First-principles data

| compound | space group | system | theory | result | experiment |
|---|---|---|---|---|---|
| Cl6Cs2Th | Fm-3m | - | r2SCAN0 | theoretical minimum direct energy gap 7.62 eV; mass density 3.71 g cm⁻³; energy relative to the most stable decomposition products 16 meV atom⁻¹ | - |
| Ca5Pd2Tl | I4/mcm | - | r2SCAN | theoretical bandgap energy 0.00 eV | - |
| zinc-blende CdTe | F-43m | +1.5% uniaxial strain along [001] | PBE | harmonic average of the effective mass of holes over crystal directions 0.131 m0; energy difference ΔE with respect to the unstrained lattice 0.577 meV atom⁻¹; applied uniaxial stress (σ > 0 for tension) 0.356 GPa | unstrained CdTe (F-43m): hole mass 0.72 m_e |
| Ga3Si5P2 | R3m | - | r2SCAN | mass density 3.33 g cm⁻³; energy relative to the most stable decomposition products 28 meV atom⁻¹; cohesive energy per atom 4.04 eV/atom; density of states at the Fermi level 0.11 per eV per atom | - |
| AlLaO3 | I4/mcm | - | r2SCAN | ε_inf 4.40; lowest optical phonon frequency at Γ -29 cm⁻¹; highest zone-centre vibrational frequency including the LO shift 769 cm⁻¹ | AlLaO3 (phase not stated): electronic permittivity 4 |
| K3SSbSe3 | R3c | - | r2SCAN+rVV10 | formation energy -1.04 eV/atom | - |
| FNa3O3Se | R3m | - | HSE06 | theoretical minimum direct energy gap 6.14 eV | - |
| IrNaO3 | Cmcm | - | r2SCAN | smallest eigenvalue of the plasma frequency tensor 0.37 eV; solar absorptivity of a planar surface 63 %; visible light transmission (VLT) at 200 nm film thickness 8 % | - |
| Ge2N4Ti | R-3 | - | HSE06 | theoretical minimum direct energy gap 3.42 eV | - |
| CdS | P63/mmc | - | r2SCAN | theoretical minimum direct band gap 1.236 eV | CdS (hexagonal, P63mc): band gap 2.42 eV |
| HfZrN2 | P-6m2 | - | PBEsol | electronic density of states near the Fermi level (within about 0.2 eV) 0.259 states/eV per atom; Hill shear modulus 166.1 GPa; VRH Young's modulus 414.5 GPa; elastic stiffness constant C11 528.6 GPa; elastic stiffness constant C12 152.2 GPa; elastic stiffness constant C13 135.6 GPa | - |
| BMo2Se4Te | P-3m1 | - | HSE06 | theoretical minimum direct energy gap 1.59 eV | - |